Computed values

According to DFT-r2SCAN, PdAu (space group P2/m) has a product of resistivity and electron mean free path along the least favourable axis of 15.6 ×10⁻¹⁶ Ω m².
According to HSE06, on the structure from r2SCAN+U, of the electrons alone, at long wavelengths, triclinic Fe₈Co₃ZnO₁₆ (space group P1) has an index of refraction of 2.299 and a linear birefringence of 0.026.
According to DFT-r2SCAN, hexagonal GaSrGe (space group P-6m2) has a formation energy from the elements of -0.61 eV/atom.
According to DFT-r2SCAN, monoclinic Y₁₅LaO₂₄ (space group C2) has an electron mass 17° off the a-axis of 0.60 m₀, a me*[010] of 0.61 m₀ and an electron mass 17° off the ab-plane normal of 0.62 m₀.
According to r2SCAN+SOC, triclinic SnCu₂BaSeS₃ (space group P1) (remark: The undoped crystal's own electrons and holes change the coefficient by 10 μV/K or more up to 10¹⁸ per cm³ at 900 K, and the second set's often at heavier doping and lower temperature too. Those values hang on the gap, and on giving electrons and holes the same relaxation time. r2SCAN usually makes a gap too narrow. HSE06 gives these bands a gap of 1.97 eV) has a S_undoped(600 K) of -658 uV/K and a S_undoped(900 K) of -428 uV/K.
At the DFT-r2SCAN level, TaNb2AlB8 (space group P6/mmm) shows a mean atomic volume of 9.1 Å³/atom.
At the Boltzmann equation in r2SCAN level, cubic ThBa₆O₈ (space group Fm-3m) shows a relative coherence contribution to the lattice thermal conductivity at room temperature (BTE, r2SCAN) of 23.78 %, a ratio of κL in the most conductive direction to that in the least conductive at room temperature (Boltzmann transport, r²SCAN) of 1.00, a lattice thermal conductivity along the least conductive direction at room temperature (r2SCAN) of 1.60 W m-1 K-1, a mean relative phonon linewidth at room temperature (BTE, r2SCAN) of 7.89 % and an average lattice thermal conductivity at room temperature from the Boltzmann transport equation with r2SCAN of 1.60 W m-1 K-1.
At the r2SCAN+rVV10 and r2SCAN level, InSnAsSe (space group P3m1) shows a maximum longitudinal piezoelectric stress coefficient of 0.09 C/m², a maximum longitudinal piezoelectric coefficient d33* of 6.8 pC/N, a maximum piezoelectric strain constant in shear of 7.5 pC/N, an abs(dh) of 1.6 pC/N, a longitudinal piezoelectric g constant maximised over direction of 61.3 mV m/N and a maximum piezoelectric coupling k² for the thickness mode of 0.3 %.
According to DFT-r2SCAN, rhombohedral FePaH₆ (space group R-3m) has a distance to the convex hull of 0.0 meV atom⁻¹, a crystal binding energy relative to isolated atoms of 3.42 eV/atom, a mass density of 8.31 g/cm^3 and a ΔEf with SOC of -0.286 eV/atom.
According to DFT-r2SCAN, SrO2 (space group I4/mmm) has a bulk modulus B0 of 87 GPa.
At the r2SCAN+rVV10 with HSE06 band edges level, the RuO₂(110)/monolayer ZrSe₂ junction (remark: this method failed a lab check: a barrier's change between two contacts, against spectra) shows an electron barrier height of 0.575 eV and a hole barrier height of 0.467 eV.
According to DFT-r2SCAN, cubic ScY₆S₈ (space group Fm-3m) has an interband part of Im ε(ω) at a photon energy of 0.5 eV of 15, an interband part of Im ε(ω) at a photon energy of 0.75 eV of 9.2, an interband part of Im ε(ω) at a photon energy of 1 eV of 5.8, an interband part of Im ε(ω) at a photon energy of 1.25 eV of 2.4, an interband part of Im ε(ω) at a photon energy of 1.5 eV of 1.1 and an interband part of Im ε(ω) at a photon energy of 2 eV of 1.1.